Simulation summary

Task: estimate the HSE06 hybrid DFT result for a pair made of a Ge substitutional and a P substitutional in Si (remark: shallow levels aren't counted).
Answer: charge state with the lowest formation energy at every EF in the gap 1 e

Q: What does HSE06 hybrid DFT give for a pair made of N at the P position and S at the P position in indium phosphide (InP) (remark: shallow levels aren't counted)?
A: The charge state with the lowest formation energy at every EF in the gap is 1 e.